Simulation summary

According to r²SCAN+SOC, ordered MnIn0.5Ga0.5 (space group P4/mmm) has a density of states within about 0.2 eV of the Fermi level of 0.657 states/eV per atom, a largest spin moment on one atom of 3.681 μB and a largest orbital moment on one atom, in size of 0.010 μB. At the DFT (LDA) level, the Pd-Rh-In compound Pd2RhIn3 (space group P-3m1) shows a density of states within about 0.2 eV of the Fermi level of 0.467 states/eV per atom. At the DFT (LDA) level, YGa3 (space group Pm-3m) (-1% biaxial strain in the (001) plane) shows a density of states within about 0.2 eV of the Fermi level of 0.397 states/eV per atom, a mean Fermi velocity of 7.436 10⁵ m/s, an energy relative to the unstrained cell of 2.309 meV/atom and a mean in-plane stress, positive in tension of -1.943 GPa. At the mBEEF level, Mo3Co2NiSi3 (space group P3m1) shows a density of states within about 0.2 eV of the Fermi level of 0.556 states/eV per atom. According to DFT-PBEsol, Y2CoCuC (space group P4/mmm) has a density of states within about 0.2 eV of the Fermi level of 0.384 states/eV per atom, a shear modulus (Hill average) of 61.30 GPa, a Young's modulus (Hill average) of 156.8 GPa, an elastic constant C11 of 235.1 GPa, an elastic constant C12 of 41.59 GPa and an elastic constant C13 of 41.41 GPa. According to DFT-r2SCAN, cesium cobalt phosphide (CsCo2P2) (space group I4/mmm) has a density of states within about 0.2 eV of the Fermi level of 0.445 states/eV per atom. At the vdW-DF-C09 level, the Mo-Pt-Cu compound MoPt2Cu (space group I4/mmm) shows a density of states within about 0.2 eV of the Fermi level of 0.821 states/eV per atom and a mean Fermi velocity of 3.047 10⁵ m/s. At the DFT-PBEsol level, the W-Fe compound WFe4 (space group I4/m) (remark: doubtful) shows a density of states within about 0.2 eV of the Fermi level of 1.461 states/eV per atom, a shear modulus (Hill average) of 134.7 GPa, a Young's modulus (Hill average) of 353.3 GPa, an elastic constant C11 of 468.5 GPa, an elastic constant C12 of 209.2 GPa and an elastic constant C13 of 260.9 GPa. According to optB88-vdW, Ca2Au2AsSb (space group P3m1) has a density of states within about 0.2 eV of the Fermi level of 0.075 states/eV per atom. According to optB88-vdW, ordered GeS1.5Te0.5 (space group Pm) (fixed Hf2S3Te cell) has a density of states within about 0.2 eV of the Fermi level of 0.303 states/eV per atom. According to DFT-r2SCAN, HfZrSnTe6 (space group P3m1) has a density of states within about 0.2 eV of the Fermi level of 0.208 states/eV per atom. According to DFT-r2SCAN, the Pt-Ir compound PtIr (space group Pmmn) has a density of states within about 0.2 eV of the Fermi level of 1.097 states/eV per atom, a mean Fermi velocity of 4.120 10⁵ m/s, a shear modulus (Hill average) of 142.3 GPa, a Young's modulus (Hill average) of 371.9 GPa, a Poisson's ratio (Hill average) of 0.306 and a longitudinal speed of sound in a polycrystal of 4.844 km/s.